Simulation summary

| formula | symmetry | method | remark | result |
|---|---|---|---|---|
| Ca3Rh | Cmcm | r2SCAN+rVV10 | - | energy above hull 12 meV/atom; cohesive energy 3.38 eV/atom; states at Fermi level 0.60 per eV per atom; unenhanced Sommerfeld coefficient 5.64 mJ/(mol K²); density 3.13 g/cm³ |
| OsTb$_{3}$ | Pnma | DFT (r2SCAN) | 4f levels left out | energy above hull 0.0 meV/atom; states at Fermi level 0.64 per eV per atom; unenhanced Sommerfeld coefficient 6.00 mJ/(mol K²); density 10.38 g/cm³; formation energy with spin-orbit coupling -0.291 eV/atom |
| Pd$_{6}$SbTe$_{2}$ | I4mm | DFT (r2SCAN) | - | energy above hull 42 meV/atom; cohesive energy 3.89 eV/atom; states at Fermi level 0.45 per eV per atom; unenhanced Sommerfeld coefficient 9.63 mJ/(mol K²); density 9.76 g/cm³; formation energy with spin-orbit coupling -0.358 eV/atom |
| PtMgSc$_{2}$ | P4/mmm | DFT (r2SCAN) | - | energy above hull 79 meV/atom; cohesive energy 4.57 eV/atom; states at Fermi level 0.54 per eV per atom; unenhanced Sommerfeld coefficient 5.12 mJ/(mol K²); density 6.36 g/cm³; formation energy with spin-orbit coupling -0.697 eV/atom |
| CuZr$_{3}$Hf$_{3}$Sb$_{2}$ | P-62m | DFT (r2SCAN) | - | energy above hull 0.0 meV/atom; cohesive energy 5.58 eV/atom; states at Fermi level 0.63 per eV per atom; unenhanced Sommerfeld coefficient 13.32 mJ/(mol K²); density 9.73 g/cm³; formation energy with spin-orbit coupling -0.568 eV/atom |
| Sn$_{4}$NiCa | Cmcm | DFT (r2SCAN) | - | energy above hull 62 meV/atom; cohesive energy 3.58 eV/atom; states at Fermi level 0.42 per eV per atom; unenhanced Sommerfeld coefficient 5.88 mJ/(mol K²); density 6.63 g/cm³; formation energy with spin-orbit coupling -0.283 eV/atom |
| OsCd$_{3}$Na$_{3}$O$_{8}$ | R-3m | DFT (r2SCAN) | - | energy above hull 44 meV/atom; cohesive energy 3.88 eV/atom; states at Fermi level 0.32 per eV per atom; unenhanced Sommerfeld coefficient 11.2 mJ/(mol K²); density 5.88 g/cm³; formation energy with spin-orbit coupling -1.393 eV/atom |
| CuPtY$_{2}$ | P2$_{1}$/m | DFT (r2SCAN) | - | energy above hull 0.0 meV/atom; cohesive energy 5.29 eV/atom; states at Fermi level 0.58 per eV per atom; unenhanced Sommerfeld coefficient 5.48 mJ/(mol K²); density 8.29 g/cm³; formation energy with spin-orbit coupling -0.830 eV/atom |